Calculations on Rb3TlW2S8 (space group P-3m1) with r2SCAN+rVV10 yield a unit-cell volume (14 atoms) of 440.2 Å³.
Calculations on delta-AuSn (space group P6_3/mmc) with rev-vdW-DF2 yield a unit-cell volume (4 atoms) of 93.60 Å³.